First-principles data

D03 Mn3Ga (No. 225) (under an applied pressure of 4 GPa) was studied in BEEF-vdW (remark: doubtful: it includes the strain energy of another functional's geometry), where its enthalpy difference with respect to the P63/mmc structure equals -54.36 meV per atom.